DFT results

According to r2SCAN, La2Pd4CuSi3 (P-4m2, no. 115) has a unit cell volume of 183.6 Å³, a number of formula units Z of 1 and a volume per atom of 18.36 Å³. According to r2SCAN, Pd2Pt3Al2 (C2/m, no. 12) has a unit cell volume (14 atoms) of 208.3 Å³. According to r²SCAN+rVV10, SbAsTe3 (C2/m, no. 12) has a volume of the unit cell (20 atoms) of 629.0 Å³ and a volume per atom of 31.45 Å³. According to WC, K (Im-3m, no. 229) (remark: doubtful: the pseudopotential, basis or grid may have caused an error) has a volume of the conventional unit cell (2 atoms) of 127.0 Å³ and a volume per atom of 63.49 Å³.